DFT results

crystal & space group & functional & result \\
\hline
Bi4Se2S & R-3m & r²SCAN with spin-orbit coupling & r2SCAN+SOC band gap 0.00 eV; topologically nontrivial band gap (r2SCAN) 0.00 eV \\
BaMgSb2 & P2_1/m & r²SCAN with spin-orbit coupling & r2SCAN+SOC band gap 0.13 eV \\
PbSe2 & I4/mcm & r²SCAN with spin-orbit coupling & r2SCAN+SOC band gap 0.00 eV \\
Bi2SnSe4 & P3m1 & r²SCAN with spin-orbit coupling & r2SCAN+SOC band gap 0.24 eV; topologically nontrivial band gap (r2SCAN) 0.24 eV \\